With HSE06, we obtain for a complex of a Ge dopant on a Ga site and a P dopant on a N site in GaN a net spin moment at charge +1 of 0 μ_B.
Calculations on La6Mg5Sb (Cmmm, #65) with r2SCAN yield a Sb 5p electron count per atom (filled states) of 3.7 and an occupied Sb 5p band center relative to the Fermi level of -2.63 eV.
Calculations on ZnInGeAs3 (Cm) with r2SCAN+rVV10 with HSE06 band edges yield a p-type Fermi-level pinning energy relative to the valence band maximum of -0.27 eV and an n-type pinning energy below the conduction band minimum of -0.26 eV.
With r2SCAN+rVV10, we obtain for Cs9AlO4 (I4/mcm) an Al–O nearest-neighbor distance of 1.80 Å, a Cs–O nearest-neighbor distance of 2.86 Å and a nearest-neighbour Cs–Cs distance of 3.99 Å.
Calculations on the 155Gd Mössbauer spectrum of GdSiBO5 (P31) with r2SCAN yield an isomer shift δ at the Gd site referred to a source embedded in SmPd3 of 0.62 mm/s, a Gd Mössbauer quadrupole coupling constant e²qQ of -9.43 mm/s, a principal component of the electric field gradient at the gadolinium site of -21.4 ×10²¹ V/m² and a (V_xx − V_yy)/V_zz at the Gd site of 0.61.
Calculations on BaSr2CuF8 (P-1, #2) (at a temperature of 300 K) with r2SCAN yield a phonon frequency below which 50% of the heat is carried of 43 1/cm and a phonon frequency below which 90% of the heat is carried of 167 1/cm.
With r2SCAN, we obtain for Rh4IrZn5 (P4/mmm, #123) a calculated energy band gap of 0.00 eV.
Calculations on La2NiAgZn(001) surface (P21/m, #11) (top layer LaAg, then Zn) with r2SCAN yield a scalar surface stress ½ Tr f (positive if tensile) of 0.5 N/m.
With r2SCAN, we obtain for Li2SrSiO4 (P3121, #152) (remark: signs depend on the cell's orientation) a piezoelectric strain constant d11 of 1.7 pC/N and a piezoelectric strain constant d14 of -1.0 pC/N.
Calculations on Rb2ZnAsH (P21/m, #11) with r2SCAN+rVV10 shifted to the HSE06 gap yield a calculated optical absorption onset relative to E_g of 0.16 eV, a direct absorption onset at α = 10 μm⁻¹ of 2.63 eV, a direct-transition absorption coefficient α(589 nm) of 0.00 per μm and a theoretical maximum power conversion efficiency of a 0.5 μm thick solar cell from direct absorption of 12.0 %.
With r2SCAN, we obtain for low-BaSi2O5 a wavenumber of the most intense Raman band of 532 1/cm, an area fraction of the most intense Raman line in per cent of 21, a scattering efficiency of the strongest Raman line of 29 ×10⁻⁹ per cm per sr, a spectrally integrated Raman efficiency (all bands) of 130 ×10⁻⁹ per cm per sr and a directionally averaged high-frequency permittivity of 2.63.
With r2SCAN, we obtain for BaPdAs (P-6m2, #187) a plasma frequency of 4.3 eV, an rms Fermi velocity √⟨v_F²⟩ of 0.63 ×10⁶ m/s, a D(E_F) including both spins of 0.47 per eV per atom, an electron-phonon coupling strength of 0.49, a λ_tr of 0.50 and a median phonon energy weighted by α_tr²F(ω)/ω of 9.7 meV.
Calculations on Cu13MoSi3S16 (P-43n, #218) with r2SCAN yield an average volume of copper atoms by Bader partitioning of 13.2 Å³, an average volume of molybdenum atoms by Bader partitioning of 13.4 Å³, an average volume of silicon atoms by Bader partitioning of 6.1 Å³ and an average volume of sulfur atoms by Bader partitioning of 23.1 Å³.
With PBEsol, we obtain for MgTa2O6 (P42/mnm) (-1.5% biaxial strain in the (001) plane) a hole eff. mass (directional harmonic avg.) of 1.841 mₑ, a strain-induced change in total energy of 5.536 meV atom⁻¹ and an average in-plane stress (tensile positive) of -5.269 GPa.
Calculations on NaCa2SbO (P4/mmm) with r2SCAN yield a m_e* in the ab plane of 0.49 mₑ and a c-axis electron effective mass of 0.11 mₑ.
Calculations on Sc2Se2Te (Immm) with PBEsol (remark: doubtful) yield a mean electronic dielectric constant ε_∞ of 12.28, a mean phonon thermal conductivity κ_ph at a temperature of 300 K of 5.626 W/(m·K), an isotopically pure lattice thermal conductivity κ_pure at 300 K, averaged over x, y and z of 5.699 W/(m·K) and a directionally averaged long-wavelength refractive index of 3.503.
With r2SCAN, we obtain for Y2Si5 (I41/amd, #141) a magnetic moment per atom of 0.00 Bohr magnetons per atom.
Calculations on LaCoRuGa2 (I-4m2) with r2SCAN yield a principal component of the electric field gradient at the lanthanum site of -13.1 ×10²¹ V/m², a (V_xx − V_yy)/V_zz at the La site of 0.00, a magnitude of e²qQ/h at the La site of 65.3 MHz, a max. NQR freq. (La) of 14.0 MHz, a principal component of the electric field gradient at the cobalt site of 1.62 ×10²¹ V/m² and a (V_xx − V_yy)/V_zz at the Co site of 0.00.
With r2SCAN, we obtain for Rb4Nb9O16 (Cm, #8) a V/N of 14.1 Å3/atom.
With r2SCAN+rVV10, we obtain for Y2TiSnO6 (P21/m, #11) a ρ_calc of 5.22 g/cm³, an energy relative to the most stable decomposition products of 44 meV atom⁻¹ and a cohesive energy (E_coh) of 6.72 eV/atom.
With r2SCAN, we obtain for Sn migration by the interstitial mechanism in ZrO2 (P21/c) (monoclinic, charge +4) a ΔE_m ([1 0 1] direction) of 2.27 eV and an E_m (3D, upper bound) of 2.44 eV.
With r2SCAN, we obtain for Hf5AuSb3 (P63/mcm, #193) a V/N of 20.9 Å3/atom.
With r2SCAN with hybrid band edges, we obtain for the interface between a-Zr0.8Sc0.2O1.9 and 4H-SiC (remark: a learned potential made the glass) a valence band step from Zr0.8Sc0.2O1.9 to 4H-SiC of 2.13 eV.
With r2SCAN+rVV10, we obtain for Sc2Zr3O4N2I4 (P-3m1) a V/N of 18.7 Å3/atom.